Bi3AsTe6 (R3m) by r²SCAN + SOC (remark: The undoped crystal's own electrons and holes change the coefficient by 10 μV/K or more up to 10¹⁹ per cm³ at 300 K, up to 10²⁰ at 600 K and up to 10²⁰ at 900 K, and the second set's often at heavier doping and lower temperature too. Those values, of which some even have their sign reversed, hang on the gap, and on giving electrons and holes the same relaxation time. r2SCAN usually makes a gap too narrow. HSE06 gives these bands a gap of 0.07 eV) => undoped Seebeck coefficient (c, 300 K) 243 μV/K
SnGeS3 (P21/c) by r²SCAN + SOC => undoped Seebeck coefficient (best conducting, 900 K) 554 μV/K, undoped Seebeck coefficient (second, 900 K) -257 μV/K
Sr3SnSe4 (#123) by HSE06 + SOC => undoped Seebeck coefficient (600 K) 25 μV/K, undoped Seebeck coefficient (900 K) 10 μV/K
YCu3S3 (#162) by r²SCAN + SOC => undoped Seebeck coefficient (900 K) 128 μV/K
TeSe2 (#164) by HSE06 + SOC => undoped Seebeck coefficient (300 K) -98 μV/K, undoped Seebeck coefficient (600 K) -21 μV/K, undoped Seebeck coefficient (900 K) 0 μV/K
K3AuGe4 (#59) by HSE06 + SOC => undoped Seebeck coefficient (600 K) 74 μV/K, undoped Seebeck coefficient (900 K) 90 μV/K
β-SnSe (Cmcm) by HSE06 + SOC => undoped Seebeck coefficient (c, 300 K) 756 μV/K, undoped Seebeck coefficient (c, 600 K) 470 μV/K, undoped Seebeck coefficient (c, 900 K) 360 μV/K
AgTeO3 (P21/m) by r²SCAN + SOC => undoped Seebeck coefficient (900 K) -739 μV/K